Q: What does r²SCAN+rVV10 give for Ca4P2Te in I-42d (at 300 K)?
A: The median free path (heat carriers) is 17 nm, the median speed (heat carriers) is 2.6 km/s and the median lifetime (heat carriers) is 5.2 ps.

Q: What does r²SCAN+rVV10 give for RbDyZnTe3 in Cmcm, orthorhombic (at a temperature of 300 K)?
A: The median free path (heat carriers) is 16 nm, the median speed (heat carriers) is 1.4 km/s and the median lifetime (heat carriers) is 11 ps.